## ordered HgSe₀.₈Te₀.₂ (Immm)
PET-OMat-S (machine-learned potential) results
unit cell volume: 508.9 Å³
number of atoms in the cell: 20

## Li₃In (Fm-3m)
PBE results
unit cell volume: 293.5 Å³
number of formula units Z: 4

## Nb₂Fe₃Co (P6₃/mmc)
PBEsol results
unit cell volume: 149.2 Å³
number of formula units Z: 2

## Sc7In3 (Immm)
r2SCAN results
unit cell volume: 463.8 Å³
number of formula units Z: 2

## TiCoCu₂ (Pmmm)
PBE results
unit cell volume: 50.04 Å³
number of atoms in the cell: 4

## YSc₅AlN₇ (R3m)
SevenNet-l3i5 (machine-learned potential) results
unit cell volume (hexagonal axes): 485.0 Å³
number of formula units Z: 3

## CoF2 (C2/m)
r²SCAN+U results
unit cell volume (30 atoms): 354.6 Å³

## Sc₄PtNi₃ (R-3m)
r2SCAN results
unit cell volume (hexagonal axes, Z = 3): 387.6 Å³
volume per atom: 16.15 Å³

## Sn₂S₃Se (Cm)
MACE-MPA-0+D3(BJ) (machine-learned potential) results
unit cell volume: 276.0 Å³
number of formula units Z: 2

## Sn₃N₄ (P31c)
PBEsol results
unit cell volume: 472.9 Å³
number of atoms in the cell: 28

## Sm3Cu3Sb4 (I-43d)
PBE results
unit cell volume: 913.2 Å³
number of atoms in the cell: 40
volume per atom: 22.83 Å³

## InGaS₃ (R3m)
r²SCAN+rVV10 results
unit cell volume (hexagonal axes): 330.3 Å³
number of formula units Z: 3

## Zr₄Si₄Te₂SeS (Ama2)
PBEsol results
unit cell volume: 925.7 Å³
number of formula units Z: 4

## ordered Mo₀.₅W₀.₅O₃ (P4mm)
PBEsol results
unit cell volume: 111.6 Å³
number of atoms in the cell: 8
volume per atom: 13.95 Å³

## beta-PbO₂ (P4₂/mnm)
HSE06 results
unit cell volume: 83.16 Å³
number of formula units Z: 2
volume per atom: 13.86 Å³

## Co4LiGaGe2 (P4/mmm)
r2SCAN results
unit cell volume (8 atoms): 89.09 Å³